Simulation summary

Calculations on a substitutional Si impurity at the Al site in AlIn2N3 (Cmc2_1) with r2SCAN with HSE06 band edges (remark: Its formation energy is below zero at every Fermi level, so either the crystal takes up this defect in bulk, or a competing phase that would limit it isn't listed) yield an ε(+/0) − E_v of 2.04 eV and an E_c − ε(+/0) of 0.02 eV.
With HSE06 + spin-orbit coupling, we obtain for holes in alpha-O6SrTa2 (remark: The holes are so heavy that they may hop rather than move in bands, which the calculation assumes) a S at carrier concentration 1e+18 cm⁻³ and T = 300 K of 765 uV/K, a S at carrier concentration 1e+19 cm⁻³ and T = 300 K of 567 uV/K, a S at carrier concentration 1e+20 cm⁻³ and T = 300 K of 370 uV/K and a S at carrier concentration 1e+21 cm⁻³ and T = 300 K of 181 uV/K.
With DFT-r2SCAN, we obtain for NaNb13O33 (C2/m) a mean atomic volume of 14.1 Å³ per atom.
Calculations on Hf4MoSi3 (I4/mcm) (biaxial ε_∥ = +1.6%, (110) plane) with DFT-PBEsol yield an electronic density of states near the Fermi level (within about 0.4 eV) of 0.561 states/eV per atom, a strain energy of 9.486 meV/atom and an avg. in-plane stress (+ = tension) of 5.404 GPa.
With PBEsol+DMFT at 600 K with a fixed double counting, we obtain for Fe4Ge7Sc4 (I4/mmm) a DMFT magnetic-ion character of the band-edge states (lesser of the two edge values, 0 if there is no gap or a broad band defines it) of 0.00 % and a mean persistent Fe moment (DMFT) of 0.92 μ_B.
Calculations on Co3Ga4 (C2/m) with DFT-r2SCAN yield a minimum cobalt–gallium bond distance d_min of 2.39 Å and a shortest Co–Co bond length of 2.49 Å.
Calculations on TaNbI6Br2 (C2) (-1.5% uniaxial strain along [010]) with rVV10 yield a strain energy of 1.592 meV/atom and a uniaxial stress σ (positive in tension) of -1.003 GPa.
With r2SCAN+U, we obtain for Br8NpRbSn2 (P2/m) a minimum tin–bromine bond distance d_min of 2.90 Å, a minimum neptunium–bromine bond distance d_min of 2.91 Å and a minimum rubidium–bromine bond distance d_min of 3.31 Å.